First-principles data

HSE06 predicts that alpha-diplatinum silicide has a lowest optical phonon frequency at Γ (imaginary shown as negative) of 140.8 cm^-1.